Computed values

Zr4P (space group #221)
functional: HSE
unit-cell volume: 117.3 Å³
number of atoms in the cell: 5
volume per atom: 23.46 Å³

TiTa2Ir (space group #131)
functional: r²SCAN
unit-cell volume: 132.5 Å³
number of atoms in the cell: 8
volume per atom: 16.56 Å³

NiCu6 (space group #166)
functional: r²SCAN
unit-cell volume (hexagonal axes): 237.3 Å³
number of formula units Z: 3

HfV2WO10 (space group #75)
functional: GGA-PBEsol
unit-cell volume: 188.3 Å³
number of formula units Z: 1

Y2CuAgO4 (space group #187)
functional: HSE
unit-cell volume: 127.2 Å³
number of atoms in the cell: 8
volume per atom: 15.90 Å³

NiPtCu2 (space group #12)
functional: r²SCAN
unit-cell volume: 99.67 Å³
number of atoms in the cell: 8
volume per atom: 12.46 Å³

MgCu2-type SrAl2
functional: GGA-PBEsol
unit-cell volume (Z = 8): 550.7 Å³

AgCuAl2 (space group #187)
functional: GGA-PBE
unit-cell volume: 61.49 Å³
number of atoms in the cell: 4

ordered Ba0.5Sr0.5Si (space group #26)
functional: r²SCAN
unit-cell volume (8 atoms): 236.5 Å³

Ca2Y2O5 (space group #12)
functional: r²SCAN
unit-cell volume (Z = 2): 274.0 Å³

Y3Au2In (space group #123)
functional: vdW-DF-cx
unit-cell volume (Z = 1): 141.1 Å³

SrLaPd2Sb2 (space group #164)
functional: r²SCAN
unit-cell volume: 159.1 Å³
number of atoms in the cell: 6

ordered PdSe0.875S0.125 (space group #1)
functional: PET-MAD-S 1.6 (machine-learned potential)
unit-cell volume: 313.1 Å³
number of atoms in the cell: 16
volume per atom: 19.57 Å³

SrCa3V4O12 (space group Pm)
functional: r2SCAN+U+rVV10
unit-cell volume: 217.6 Å³
number of formula units Z: 1

Hf2TaC2 (space group #166)
functional: optB88-vdW
unit-cell volume (hexagonal axes, 15 atoms): 211.9 Å³

iron monoboride (space group #62)
functional: PET-OMat-S (machine-learned potential)
unit-cell volume: 63.76 Å³
number of formula units Z: 4
volume per atom: 7.970 Å³

TiHf2SiO8 (space group #6)
functional: GGA-PBEsol
unit-cell volume: 128.6 Å³
number of formula units Z: 1

KNaHgTe2 (space group #119)
functional: MS2
unit-cell volume (Z = 2): 330.4 Å³
volume per atom: 33.04 Å³

GdInF6 (space group #225)
functional: r²SCAN
unit-cell volume: 632.3 Å³
number of formula units Z: 4

NiAl4 (space group #12)
functional: GGA-PBE
unit-cell volume: 146.5 Å³
number of formula units Z: 2

Nb2MnCo3 (space group #194)
functional: r²SCAN
unit-cell volume (Z = 2): 158.4 Å³

HgBeO2 (space group #1)
functional: r2SCAN+rVV10
unit-cell volume (32 atoms): 379.8 Å³
volume per atom: 11.87 Å³

NaO3Br (space group #198)
functional: GGA-PBEsol
unit-cell volume: 297.1 Å³
number of atoms in the cell: 20

Nb2MoReSe8 (space group #156)
functional: r2SCAN+rVV10
unit-cell volume (12 atoms): 257.4 Å³

Nb4SiTe4 (space group #55)
functional: PET-MAD-S 1.6+D3(BJ) (machine-learned potential)
unit-cell volume: 928.4 Å³
number of formula units Z: 4

Ta3Nb2Si2C3 (space group #44)
functional: GGA-PBEsol
unit-cell volume: 264.3 Å³
number of formula units Z: 2

Hg6B8O15 (space group Cmcm)
functional: r2SCAN+rVV10
unit-cell volume: 1447 Å³
number of formula units Z: 4
volume per atom: 12.47 Å³

Al4PN3 (space group #221)
functional: HISS
unit-cell volume (8 atoms): 81.14 Å³

Al5YN6 (space group P4/mmm)
functional: GGA-PBEsol
unit-cell volume: 115.5 Å³
number of formula units Z: 1
volume per atom: 9.627 Å³

La14Bi4O12S15 (space group #12)
functional: r2SCAN+rVV10
unit-cell volume: 2003 Å³
number of formula units Z: 2

YFeNi3B (space group #191)
functional: GGA-PBE
unit-cell volume: 151.4 Å³
number of formula units Z: 2

SbSeBr (space group Pnma)
functional: r2SCAN+rVV10
unit-cell volume: 346.9 Å³
number of formula units Z: 4